Within r2SCAN meta-GGA, trigonal LaYAu₂Ge₂ (P3m1, #156) is found to have a plasmonic quality factor −ε1/ε2 at 633 nm of 0.13, a solar absorptance at zero transmittance of 45 %, a visible light transmittance of a 10 nm film of 22 %, a hyperbolic spectral bandwidth Δ(ħω) of 0.00 eV and an avg. Im ε_inter for λ from 800 to 2500 nm of 17.
Within r2SCAN meta-GGA, orthorhombic Ca₅Ga₂ (Ibam, #72) is found to have a plasmonic quality factor −ε1/ε2 at 633 nm of 0.29, a solar absorptance at zero transmittance of 43 %, a visible light transmittance of a 10 nm film of 29 %, a hyperbolic spectral bandwidth Δ(ħω) of 0.00 eV and an avg. Im ε_inter for λ from 800 to 2500 nm of 30.